Computed values

Compound; Symmetry; Functional; Theoretical density [g cm⁻³]; ΔE vs. competing phases [meV atom⁻¹]; Cohesion energy [eV per atom]; DOS(E_F) [per eV per atom]
CsGaHgSn; Pnma, no. 62; r2SCAN; 5.72; 89; 1.99; 0.32